Calculated properties

crystal & symmetry & system & method & energy of Ce³⁺'s lowest 4f-5d absorption [eV] \\
\hline
NbZrSr$_2$Rb$_4$O$_7$N & Pc, monoclinic & site: Sr1 & r2SCAN+U ΔSCF, scaled to measurement & 2.11 \\